DFT results

When Ag4ZnIn in P4/mmm is calculated with r2SCAN meta-GGA, the average interband contribution to Im(ε) in the 800–2500 nm range is 19.
We ran r2SCAN meta-GGA on intermetallic RuZn5 in Immm and found that its average interband contribution to Im(ε) in the 800–2500 nm range is 17.
We ran r2SCAN meta-GGA on intermetallic RhPt in C2/m and found that its average interband contribution to Im(ε) in the 800–2500 nm range is 72.
When the nickel rhodium germanide NiRhGe2 in Pmn21 is calculated with r2SCAN meta-GGA, the average interband contribution to Im(ε) in the 800–2500 nm range is 21.
When the lanthanum manganese palladium silicide LaMnPdSi2 in I-4m2 is calculated with r2SCAN meta-GGA, the average interband contribution to Im(ε) in the 800–2500 nm range is 18.
We ran r2SCAN meta-GGA on LaCuGa6 in P4/mmm and found that its average interband contribution to Im(ε) in the 800–2500 nm range is 50.
When the strontium palladium germanide Sr3Pd2Ge4 in C2/m is calculated with r2SCAN meta-GGA, the average interband contribution to Im(ε) in the 800–2500 nm range is 15.
When the iridium palladium germanide IrPdGe2 in P21/m is calculated with r2SCAN meta-GGA, the average interband contribution to Im(ε) in the 800–2500 nm range is 27.